NaMnCl3 (R-3), +3% biaxial strain in the (11-20) plane, other dimensions held by r2SCAN -> net magnetic moment μ 1.0 μB/atom
Al3Dy2Si2 (C2/m) by r2SCAN -> ε_2 at 0.5 eV excluding the intraband (Drude) term 33, ε_2 at 0.75 eV excluding the intraband (Drude) term 32, ε_2 at 1 eV excluding the intraband (Drude) term 32, ε_2 at 1.25 eV excluding the intraband (Drude) term 30, ε_2 at 1.5 eV excluding the intraband (Drude) term 29, ε_2 at 2 eV excluding the intraband (Drude) term 28
Rb2KCaCl5 (Immm) by r2SCAN+rVV10 -> average QTAIM atomic volume of Rb 28.3 Å³, average QTAIM atomic volume of K 26.1 Å³, average QTAIM atomic volume of Ca 12.3 Å³, average QTAIM atomic volume of Cl 37.0 Å³
CPu3Sb (Pm-3m) by r2SCAN -> wavelength at the reflectance minimum 440 nm, minimum reflectance of the dip 36 %
Cr8CuGa3Se16 (P-4m2) by r2SCAN -> elastic shear modulus 33 GPa, E-modulus 85 GPa
Be2CdSe3 (Fdd2), point defect V_Cd, in the growth that favours it most by r2SCAN with HSE06 band edges (remark: further charges may be stable) -> defect formation energy at the valence band maximum (q = +2) 1.24 eV, defect formation energy at the valence band maximum (q = 0) 1.84 eV, defect formation energy at the valence band maximum (q = -1) 2.37 eV, defect formation energy at the valence band maximum (q = -2) 3.59 eV
Heusler LiRh2Si by r2SCAN -> real permittivity ε′ at 633 nm -0.87, imaginary dielectric function ε_2(633 nm) 16
strontium chlorate (Fdd2) by r2SCAN (remark: has imaginary modes) -> electronic contribution to the dielectric constant 2.56, refractive index n 1.60, birefringence magnitude 0.054, R (below E_g) 0.053, clamped-ion polarisability 11.1 Å³ per formula unit, highest polar LO phonon frequency 1083 cm-1
CaGa2Pd3 (P6/mmm) by r2SCAN -> wavelength at the reflectance minimum 720 nm, minimum reflectance of the dip 66 %
cubic YMg(110)/cubic ZnSe(110) interface by r2SCAN+rVV10 with HSE06 band edges (remark: this method failed a lab check: a barrier's change between two metals on one substrate) -> n-type Schottky barrier 0.36 eV, p-type Schottky barrier 1.98 eV
MgRu5Zr4 (P4/mmm) by r2SCAN -> single-crystal elastic constant C11 335 GPa, single-crystal elastic constant C12 101 GPa, single-crystal elastic constant C13 91.7 GPa, single-crystal elastic constant C33 306 GPa, single-crystal elastic constant C44 62.4 GPa, single-crystal elastic constant C66 76.5 GPa
zinc-blende boron nitride, Be_i diffusion, q = +2 by RPA+ on r2SCAN's orbitals (remark: this method missed its lab check) -> E_m (3D) 1.97 eV